{"compound": "CsAuBrCl2", "space_group": "I4/mcm, no. 140", "method": "r2SCAN+rVV10", "volume of the unit cell [Å³]": 608.2, "number of atoms in the cell": 20, "volume per atom [Å³]": 30.41}
{"compound": "YCo2SiP", "space_group": "I4mm, no. 107", "method": "r2SCAN+rVV10", "volume of the unit cell [Å³]": 140.1, "number of atoms in the cell": 10}
{"compound": "ZrInSn2", "space_group": "P4/mmm, no. 123", "method": "LAK", "volume of the unit cell [Å³]": 98.71, "number of atoms in the cell": 4}
{"compound": "Hf2TiGeO8", "space_group": "P2", "method": "DFT (PBEsol)", "volume of the unit cell (12 atoms) [Å³]": 148.3, "volume per atom [Å³]": 12.35}
{"compound": "Zn3HgSe4", "space_group": "Cm", "method": "DFT (PBEsol)", "volume of the unit cell [Å³]": 381.8, "number of atoms in the cell": 16}
{"compound": "SrPd4CuSn2", "space_group": "R-3m, no. 166", "method": "DFT (r2SCAN)", "volume of the unit cell (hexagonal axes, Z = 3) [Å³]": 469.0, "volume per atom [Å³]": 19.54}
{"compound": "TiPdAl", "space_group": "P-62m", "method": "MACE-MPA-0 (machine-learned potential)", "volume of the unit cell (9 atoms) [Å³]": 142.2}
{"compound": "Cs2ZrIBr5", "space_group": "I4mm, no. 107", "method": "r2SCAN+rVV10", "volume of the unit cell [Å³]": 657.7, "number of atoms in the cell": 18}
{"compound": "Sr2TiSnO6", "space_group": "I4/m, no. 87", "method": "DFT (PBE)", "volume of the unit cell (Z = 2) [Å³]": 258.7}
{"compound": "CuIn2AsS2", "space_group": "I-4m2", "method": "PBE+D3(BJ)", "volume of the unit cell [Å³]": 283.0, "number of atoms in the cell": 12}
{"compound": "VPtGa", "space_group": "P63/mmc, no. 194", "method": "DFT (PBEsol)", "remark": "not the ground state; doubtful", "volume of the unit cell [Å³]": 84.62, "number of atoms in the cell": 6}
{"compound": "WNbSeTe3", "space_group": "P3m1, no. 156", "method": "rev-vdW-DF2", "volume of the unit cell [Å³]": 296.4, "number of formula units Z": 2, "volume per atom [Å³]": 24.70}
{"compound": "chalcopyrite magnesium germanium diarsenide", "method": "hybrid DFT (HSE06)", "volume of the unit cell [Å³]": 395.5, "number of atoms in the cell": 16}
{"compound": "SnHgS2", "space_group": "P3m1, no. 156", "method": "vdW-DF-cx", "remark": "doubtful: it relaxed to a cell whose proportions differ from the given one's by over 8%", "volume of the unit cell (Z = 1) [Å³]": 94.73}
{"compound": "Zn2Hg3SeTe4", "space_group": "Imm2, no. 44", "method": "DFT (PBEsol)", "volume of the unit cell [Å³]": 613.8, "number of formula units Z": 2}
{"compound": "Ti3VC4", "space_group": "Pm-3m, no. 221", "method": "DFT (r2SCAN)", "volume of the unit cell (8 atoms) [Å³]": 78.63}
{"compound": "Zr4AsSeS4", "space_group": "Cm, no. 8", "method": "DFT (PBEsol)", "volume of the unit cell [Å³]": 420.9, "number of formula units Z": 2}
{"compound": "SrNd2Ga2O7", "space_group": "P21/c, no. 14", "method": "DFT (r2SCAN)", "volume of the unit cell (Z = 4) [Å³]": 743.5}
{"compound": "TaFeP", "space_group": "Pnma, no. 62", "method": "DFT (r2SCAN)", "volume of the unit cell (12 atoms) [Å³]": 149.2}
{"compound": "SrSnTeO6", "space_group": "P312", "method": "PBE0", "volume of the unit cell (9 atoms) [Å³]": 131.3}
{"compound": "lead fluoride iodide", "space_group": "P4/nmm, no. 129", "method": "r2SCAN+rVV10", "volume of the unit cell [Å³]": 157.8, "number of formula units Z": 2}
{"compound": "Al3PAsSb", "space_group": "Cm, no. 8", "method": "MACE-MPA-0 (machine-learned potential)", "volume of the unit cell (Z = 2) [Å³]": 289.9}
{"compound": "Au2CS3", "space_group": "P21/m, no. 11", "method": "HSE06+D3(BJ)", "volume of the unit cell (12 atoms) [Å³]": 236.5, "volume per atom [Å³]": 19.71}
{"compound": "CdMg4S4Se", "space_group": "I-4m2, no. 119", "method": "SCAN+rVV10", "volume of the unit cell [Å³]": 470.3, "number of atoms in the cell": 20}
{"compound": "Al5NAs2Sb2", "space_group": "R3m, no. 160", "method": "DFT (r2SCAN)", "volume of the unit cell (hexagonal axes, Z = 3) [Å³]": 681.8}
{"compound": "LiGaMo4O8", "space_group": "F-43m, no. 216", "method": "DFT (r2SCAN)", "volume of the unit cell (56 atoms) [Å³]": 609.3}
{"compound": "Ba2SbBr", "space_group": "P4/mmm, no. 123", "method": "DFT (PBEsol)", "volume of the unit cell [Å³]": 158.7, "number of formula units Z": 1}
{"compound": "LaNiAs", "space_group": "P63/mmc, no. 194", "method": "DFT (PBEsol)", "volume of the unit cell [Å³]": 119.2, "number of formula units Z": 2}
{"compound": "Rb2GdCl5", "space_group": "Cmcm, no. 63", "method": "r2SCAN+rVV10", "volume of the unit cell [Å³]": 987.8, "number of formula units Z": 4}
{"compound": "Rh3PtAl4", "space_group": "P4/mmm, no. 123", "method": "WC", "volume of the unit cell [Å³]": 108.9, "number of formula units Z": 1}
{"compound": "Mo2CoGa2B2", "space_group": "Cmmm, no. 65", "method": "DFT (r2SCAN)", "volume of the unit cell [Å³]": 159.6, "number of formula units Z": 2}
{"compound": "RbNaGa2As2", "space_group": "P-6m2, no. 187", "method": "DFT (r2SCAN)", "volume of the unit cell [Å³]": 146.6, "number of atoms in the cell": 6}